{"compound": "Ta2CrIr", "space_group": "P4/mmm, #123", "system": "at a pressure of 4 GPa", "method": "PBEsol+DMFT", "γel [mJ/(mol K²)]": 6.852}
{"compound": "CoGaSn2Te", "space_group": "P4/mmm, #123", "method": "r²SCAN", "E_hull [meV per atom]": 139, "energy of cohesion [eV/atom]": 3.32, "Fermi-level density of states [per eV per atom]": 0.12, "γ_band [mJ/(mol K²)]": 1.45, "D_calc [g/cm³]": 7.13, "ΔEf with SOC [eV/atom]": -0.041}
{"compound": "CsCl-type YZn", "method": "PBEsol", "average linear thermal expansion coefficient at room temperature [10⁻⁶/K]": 12.11, "heat-capacity-weighted average of the mode Grüneisen parameters at room temperature": 1.257, "heat capacity Cp at room temperature [J/(mol K)]": 50.62, "S at 298.15 K [J/(mol K)]": 83.98}
{"compound": "CrTaSe5", "space_group": "P21/m", "method": "r2SCAN+rVV10", "E_hull [meV per atom]": 0.0, "energy of cohesion [eV/atom]": 4.40, "Fermi-level density of states [per eV per atom]": 0.19, "γ_band [mJ/(mol K²)]": 3.08, "D_calc [g/cm³]": 6.91, "ΔEf with SOC [eV/atom]": -0.736}
{"compound": "ordered Ba0.25Sr0.75Al2", "space_group": "P3m1, #156", "method": "r²SCAN", "E_hull [meV per atom]": 59, "energy of cohesion [eV/atom]": 3.25, "Fermi-level density of states [per eV per atom]": 0.43, "γ_band [mJ/(mol K²)]": 3.03, "D_calc [g/cm³]": 3.51}
{"compound": "CeYb(PO4)2", "space_group": "C2", "method": "r2SCAN+U", "E_hull [meV per atom]": 34, "Fermi-level density of states [per eV per atom]": 0.82, "γ_band [mJ/(mol K²)]": 23.2, "D_calc [g/cm³]": 5.58}
{"compound": "ZrIrCoAl", "space_group": "F-43m, #216", "system": "+2.4% (001) biaxial strain, out-of-plane dimension fixed", "method": "PBEsol+DMFT", "γel [mJ/(mol K²)]": 23.168}
{"compound": "Mg2Ni5ZnB2", "space_group": "P4/mbm, #127", "method": "r²SCAN", "E_hull [meV per atom]": 0.0, "energy of cohesion [eV/atom]": 4.39, "Fermi-level density of states [per eV per atom]": 0.42, "γ_band [mJ/(mol K²)]": 9.9, "D_calc [g/cm³]": 6.57}